Q: What does r2SCAN shifted to the HSE06 gap give for monoclinic cesium diuranate (#12)?
A: The n(0) is 1.88, the ε_inf is 3.55, the n(589 nm) is 1.93, the zero-frequency electronic birefringence Δn(0) is 0.103, the 589 nm birefringence is 0.100 and the νd is 23.

Q: What does r2SCAN shifted to the HSE06 gap give for CaMgGe2S6 (C2/c)?
A: The n(0) is 2.34, the ε_inf is 5.50, the n(589 nm) is 2.50, the zero-frequency electronic birefringence Δn(0) is 0.063, the 589 nm birefringence is 0.112 and the direct absorption onset at α = 1 μm⁻¹ is 2.51 eV.